Formula; Space group; Method; Remark; Result
cubic SnTi3C4; No. 221; DFT-r2SCAN; -; "unit cell volume (Z = 1) 87.44 Å³; volume per atom 10.93 Å³"
monoclinic Zr5HfC5; No. 8; DFT-r2SCAN; -; "volume of the conventional unit cell 313.1 Å³; number of atoms in the cell 22"
monoclinic SnPdS4; No. 12; rVV10; -; "volume of the unit cell (12 atoms) 255.4 Å³; volume per atom 21.28 Å³"
Ge2TeS; Pm; MACE-MPA-0 (machine-learned potential); -; volume of the unit cell (4 atoms) 100.8 Å³
orthorhombic TaVO4; No. 22; DFT-r2SCAN; not the ground state; "cell volume 290.7 Å³; number of formula units Z 4"
tetragonal PtFe4; No. 87; DFT-r2SCAN; -; volume of the unit cell (Z = 2) 126.2 Å³
ZrVN2; P-6; PET-MAD-S 1.6 (machine-learned potential); -; "unit cell volume 134.1 Å³; number of formula units Z 3"
orthorhombic V2ZrC; No. 63; DFT-PBEsol; -; "unit cell volume 199.9 Å³; number of atoms in the cell 16"
tetragonal Al4CoCeSi2; No. 123; DFT-r2SCAN; -; "unit-cell volume 135.9 Å³; number of atoms in the cell 8"
tetragonal ScLaS2; No. 123; DFT-HSE06; -; "unit cell volume 87.70 Å³; number of atoms in the cell 4; volume per atom 21.93 Å³"
orthorhombic NbY3O7; No. 20; DFT-r2SCAN; -; conventional cell volume (44 atoms) 585.2 Å³
monoclinic WO3; No. 14; PET-MAD-S 1.6 (machine-learned potential); -; "unit cell volume 433.8 Å³; number of formula units Z 8"
Ga4Al4Sb5As3; P3m1; DFT-r2SCAN; -; "volume of the unit cell 427.6 Å³; number of atoms in the cell 16; volume per atom 26.73 Å³"
cubic GaNi2Hf; No. 225; DFT (LDA); -; volume of the conventional unit cell (16 atoms) 210.1 Å³
Ti2Ag; I4/mmm; DFT-PBEsol; -; volume of the unit cell (Z = 2) 99.60 Å³
TaAu5; P4/mmm; OFR2; -; "conventional cell volume 102.9 Å³; number of formula units Z 1"